First-principles data

[r2SCAN meta-GGA] tetragonal Sc4Mn [I4/m], NM calculation: theoretical density = 3.66 g cm⁻³, atomization energy per atom = 3.72 eV per atom, D(EF) = 0.843 per eV per atom
[DFT (PBEsol)] tetragonal Fe5PtPd3Ni [P4mm], (110) surface, t_film = 3.7 Å: work function = 4.8 eV
[r2SCAN meta-GGA] RhPtSn [P63/mmc]: N(EF) including spin-orbit coupling = 0.35 per eV per atom
[r2SCAN meta-GGA] trigonal ThAm2O6 [P-3m1]: imaginary part of the interband dielectric function at 3 eV = 1.1, imaginary part of the interband dielectric function at 5 eV = 3.9
[r2SCAN meta-GGA] SrIrGa4 [Pmma], (101) surface: work function = 3.2 eV
[r2SCAN meta-GGA] trigonal Y4In2CN [P-3m1]: average imaginary part of the interband relative permittivity (800–2500 nm) = 20
[r2SCAN meta-GGA] orthorhombic Y2GeAs [Cmcm]: net magnetization = 0.0 μB per atom
[DD-RSH-CAM] tetragonal KNaNdTaO5 [P4/nmm], vacant Na site (remark: 4f levels left out): (2+/3+) thermodynamic transition level above the valence band edge = 1.72 eV, (2+/3+) thermodynamic transition level below the conduction band edge = 5.09 eV
[TASK] Ga2Si2O7 [C2/m]: CBM effective mass = 0.45 m_e
[r2SCAN+SOC] monoclinic Ca2Mn2C2N [C2/m]: magnetic anisotropy energy density = 0.82 MJ/m³, MCA energy = 0.24 meV per magnetic atom
[HSE06+SOC] CaGa2SnO6 [R-3], electrons: thermopower S with 1e+18 carriers/cm³ at 600 K = -454 μV K⁻¹, thermopower S with 1e+19 carriers/cm³ at 600 K = -260 μV K⁻¹, thermopower S with 1e+20 carriers/cm³ at 600 K = -98 μV K⁻¹
[r2SCAN meta-GGA] tetragonal Cu3S2 [P-42_1m]: volume dependence of the magnetic moment, ∂ln m/∂ln V = 1.07, hydrostatic bulk modulus = 101 GPa
[r2SCAN meta-GGA] orthorhombic Sc6Ir2Ga [Immm]: N(EF) including spin-orbit coupling = 0.90 per eV per atom
[r2SCAN meta-GGA] Ca2Pd3Cu [R-3m]: C_abs/V of a small sphere in water (400–700 nm) = 21 μm²/μm³, C_abs/V of a small sphere in water (700–1350 nm) = 5.8 μm²/μm³
[r2SCAN+rVV10] rhombohedral TlCmS2 [R-3m]: Cm–S nearest-neighbor distance = 2.80 angstrom, Tl–S nearest-neighbor distance = 3.23 angstrom
[r2SCAN+U and HSE06] γ-CoV2O6 [P-1]: maximum polar LO phonon wavenumber = 1024 1/cm
[diffusion Monte Carlo on cohesion (with LDA's fixed nodes, against r2SCAN+rVV10)] triclinic C5H11PN2F4 [P-1]: DMC correction to E_coh = -0.01 eV per atom
[DFT (PBEsol)] rhombohedral LuScB2O6 [R-3], same cell size and shape as LuAlB2O6: mean high-frequency relative permittivity = 3.802, orientationally averaged refractive index in the long-wavelength limit = 1.950, birefringence (ne − no) = -0.088
[r2SCAN+rVV10] TlPuH2Cl8 [P-1]: site-projected magnetic moment of Pu = 3.16 Bohr magnetons
[r2SCAN meta-GGA] orthorhombic Pt5Cu3 [Cmmm]: imaginary part of the interband dielectric function at 0.5 eV = 172, imaginary part of the interband dielectric function at 0.75 eV = 74, imaginary part of the interband dielectric function at 1 eV = 44, imaginary part of the interband dielectric function at 1.25 eV = 34, imaginary part of the interband dielectric function at 1.5 eV = 28, imaginary part of the interband dielectric function at 2 eV = 19
[r2SCAN meta-GGA] monoclinic Ca2MgPd2 [C2/c]: second-order elastic constant C46 = 2.1 GPa
[HSE06+D3] monoclinic C24H14N2O2Se2 [P2_1/c]: mean atomic volume = 11 Å^3/atom
[HSE06 hybrid DFT] tetragonal Ti4FeZn [P4/mmm]: mean atomic volume = 15 Å^3/atom
[r2SCAN+SOC] CuAu-type CuInS2, hole carriers (remark: The undoped crystal's own electrons and holes change the coefficient by 10 μV/K or more up to 10¹⁹ per cm³ at 600 K and up to 10²⁰ at 900 K, and the second set's often at heavier doping and lower temperature too. Those values, of which some even have their sign reversed, hang on the gap, and on giving electrons and holes the same relaxation time. r2SCAN usually makes a gap too narrow. HSE06 gives these bands a gap of 1.12 eV): thermopower S with 1e+18 carriers/cm³ at 600 K = -107 μV K⁻¹, thermopower S with 1e+19 carriers/cm³ at 600 K = 403 μV K⁻¹, thermopower S with 1e+20 carriers/cm³ at 600 K = 309 μV K⁻¹, thermopower S with 1e+21 carriers/cm³ at 600 K = 136 μV K⁻¹